Simulation summary

Formula  Space group  Case  Method  Remark  Result  experiment
LaMg4Rh  #51  (101) face, terminated by Mg over La  r2SCAN  -  workfunction 3.3 eV  -
BiCdO2Cl  P21/m  -  r²SCAN+rVV10 and r²SCAN  -  electron polaron coupling constant α 2.46; polaron binding energy for electrons 103 meV; polaron-renormalized electron effective mass 1.1 m₀; dimensionless Fröhlich hole–phonon coupling constant 4.12; Eb (hole polaron) 176 meV; m_pol (holes) 5.4 m₀  -
Ag2HgSnTe2S2  #5  conduction electrons  r²SCAN + SOC  The undoped crystal's own electrons and holes change the coefficient by 10 μV/K or more up to 10¹⁸ per cm³ at 600 K and up to 10¹⁹ at 900 K, and the second set's often at heavier doping and lower temperature too. Those values hang on the gap, and on giving electrons and holes the same relaxation time. r2SCAN usually makes a gap too narrow. HSE06 gives these bands a gap of 0.58 eV  peak τ-scaled power factor σS²/τ at 300 K under the constraint abs(S) ≥ 100 μV K⁻¹ 0.95 ×10¹⁰ W/(m K² s); peak τ-scaled power factor σS²/τ at 600 K under the constraint abs(S) ≥ 100 μV K⁻¹ 3.0 ×10¹⁰ W/(m K² s)  -
CdIn2S4  #227  -  r2SCAN  -  cell parameter a 10.918 angstrom  a = 10.797 Å (spinel)
C8H16BrCoN4O5  #11  -  r2SCAN  -  Eg (r2SCAN, no SOC) 1.82 eV  -
TiRh6Al  #123  -  r2SCAN  -  mean atomic volume 14 Å3/atom  -
HgCd2S3  #9  Ni atom occupying a Cd lattice site (Ni_Cd), Wyckoff position 4a (0.5, 0.08, 0.5)  r²SCAN+rVV10 with HSE06 band edges  -  (+1/0) CTL above the VBM 0.33 eV; (+1/0) CTL below the CBM 1.20 eV  -
AgTaS2  #194  -  HSE06  -  calculated band gap 0.0 eV  -